Computed values

According to r2SCAN+rVV10, monoclinic Ba₆Sn₇S₂₀ (#15) has a Bader partial charge averaged over Ba sites of 1.53 e, a Bader partial charge averaged over Sn sites of 1.60 e and a Bader partial charge averaged over S sites of -1.02 e.
At the r2SCAN level, tetragonal LaY₂SnN (#123) shows an unscreened free-electron (Drude) plasma energy of 4.14 eV, a minimum unscreened ħω_p over polarizations of 4.04 eV, a lowest plasmon frequency of 12.65 eV, a solar energy absorption of an opaque layer of 52 %, a luminous transmittance of a 10 nm thick film of 43 % and a hyperbolic bandwidth of 0.00 eV.
At the r2SCAN with HSE06 band edges level, an Ac vacancy (V_Ac) in tetragonal AcSF (#129) (under the most favorable growth conditions for the defect) (remark: further charges may be stable) shows a formation energy (EF = Eg/2) of 2.62 eV.
At the HSE06 level, monoclinic K₂GeF₈ (#12) shows a theoretical bandgap energy of 5.81 eV.
According to r2SCAN+rVV10 shifted to the HSE06 gap, monoclinic Na₃CuSnSe₄ (#14) has a refractive index in the long-wavelength limit of 2.40, an electronic dielectric constant of 5.78, a refractive index at 589 nm of 2.80, a long-wavelength refractive-index anisotropy of 0.185, a double refraction for 589 nm light of 0.374 and a direct optical absorption onset E_onset at 1 μm⁻¹ of 1.83 eV.
At the WC level, hexagonal Au₃Ag₂In (#187) (under +2.25% shear between [112̄0] and [0001]) shows a theoretical bandgap energy of 0.00 eV.
According to r2SCAN, a tetragonal W₂AlSi₃(110) slab (#99) has a WF of 4.23 eV.
According to r2SCAN, rhombohedral Ni₂AuSi₄ (#166) (remark: metallic, and in good metals electrons carry most of the heat) has a Pugh's ratio B/G of 2.70, a longitudinal acoustic velocity of 5.78 km/s, a S-wave velocity VS of 2.88 km/s, an average sound velocity of 3.23 km/s, a Debye characteristic temperature of 399 K and a minimum lattice thermal conductivity of 1.1 W/(m·K).
At the r2SCAN+rVV10 level, C17H18O4S (P21) shows a number of 3p electrons per sulfur atom in filled states of 1.4 and a DOS-weighted average of E − E_VBM over occupied S 3p states of -7.16 eV.
According to HSE06, interstitial H (Hᵢ) in orthorhombic Ba₂AsSe₃Br (#62) (remark: further charges may be stable) has a charge-state transition level (1+/1-) referenced to the VBM of 1.37 eV and a charge-state transition level (1+/1-) under the CBM of 1.22 eV.
At the HSE06 level, Sr2RuAgZn6 (C2/m) shows a theoretical bandgap energy of 0.00 eV.
According to HSE06, trigonal CsCrOsO₆ (#149) has a theoretical bandgap energy of 1.20 eV.
According to HSE06, tetragonal Ba₃PbMgUO₉ (#129) has a theoretical lowest direct bandgap of 2.07 eV.
According to r2SCAN, monoclinic Y₃Ni₇Ge₄ (#12) has a cell parameter a of 14.96 Å, a lattice parameter b of 3.984 Å and a c of 8.794 Å.
At the r2SCAN with HSE06's shift level, melt-quenched amorphous Si₀.₇₂Al₀.₁₅Zr₀.₁₃OxNy (N/(N+O) = 0.54) (remark: a learned potential made the glass) shows a theoretical E_Tauc of 3.939 eV and a refractive index at 633 nm of 1.937.
At the r2SCAN+rVV10 level, tetragonal Cu₂AlBSe₄ (#82) shows a shear modulus G of 40 GPa and an E-modulus of 104 GPa.